1. monoclinic Rb3LiV2Cl9 (C2/m): r2SCAN+U+rVV10 unit cell volume (Z = 2) 721.5 Å³
2. trigonal Cu2GaAlO4 (P-3m1): r²SCAN unit cell volume 83.12 Å³, number of formula units Z 1, volume per atom 10.39 Å³